Simulation summary

When Ag3 Au1 Sn2 (P3̄m1) is calculated with PBEsol, the softest optical mode frequency at q = 0 (negative if unstable) is 27.86 1/cm. We ran SevenNet-l3i5 (machine-learned potential) on As1 B6 P2 Sb3 (P3m1) and found that its softest optical mode frequency at q = 0 (negative if unstable) is 60.59 1/cm. When Ag1 Al3 Cu4 (P3m1) is calculated with MACE-MPA-0 (machine-learned potential), the softest optical mode frequency at q = 0 (negative if unstable) is 37.77 1/cm. We ran PBEsol on Cu1 Hf1 Si2 (P4/nmm) (under biaxial strain of -2.4% in the (001) plane) and found that its softest optical mode frequency at q = 0 (negative if unstable) is 110.6 1/cm. When C1 Cd1 N2 (R3̄m) (strained +3.6% in shear between [112̄0] and [11̄00]) is calculated with r2SCAN, the softest optical mode frequency at q = 0 (negative if unstable) is 183.6 1/cm, the ε_∞ (isotropic average) is 4.145 and the n_avg (long-wavelength limit, mean over directions) is 2.036. When GaAl2N3 (P63mc) (+0.5% biaxial strain in the (0001) plane) is calculated with r2SCAN, the softest optical mode frequency at q = 0 (negative if unstable) is 90.88 1/cm, the lattice thermal conductivity at 300 K, averaged over x, y and z is 155.5 W m-1 K-1, the 300 K lattice thermal conductivity (LTC) transverse to the c axis is 186.5 W m-1 K-1, the lattice contribution to the c-axis thermal conductivity at 300 K is 93.46 W m-1 K-1 and the directionally averaged lattice thermal conductivity at 300 K without isotope scattering is 163.1 W m-1 K-1. When Ag2 In1 Sb2 Sn1 (R3m) (uniaxial strain ∥ [0001]: -0.75%) is calculated with r2SCAN, the softest optical mode frequency at q = 0 (negative if unstable) is 33.25 1/cm. We ran r2SCAN+D3(BJ) on Hf1 La1 Na1 O4 (P4/nmm) and found that its softest optical mode frequency at q = 0 (negative if unstable) is -67.26 1/cm, its ε_∞ (isotropic average) is 3.711, its n_avg (long-wavelength limit, mean over directions) is 1.927 and its double refraction (n_e − n_o) is -0.037. When PbSnSe2 (P4/mmm) (+0.8% biaxial strain in the (001) plane) is calculated with PBEsol, the softest optical mode frequency at q = 0 (negative if unstable) is -37.29 1/cm. When Fr1 Se2 Y1 (R3̄m) (uniaxial strain ∥ [112̄0]: -0.8%) is calculated with HSE06, the softest optical mode frequency at q = 0 (negative if unstable) is 46.27 1/cm. When O6 Sb2 Sn1 Sr1 (R3) (uniaxial strain ∥ [0001]: +4.5%) is calculated with PBEsol, the softest optical mode frequency at q = 0 (negative if unstable) is 55.99 1/cm, the ε_∞ (isotropic average) is 4.037, the n_avg (long-wavelength limit, mean over directions) is 2.009 and the double refraction (n_e − n_o) is -0.049. We ran r2SCAN on beta1-Cu₃Al (Fm3̄m) and found that its softest optical mode frequency at q = 0 (negative if unstable) is 164.3 1/cm.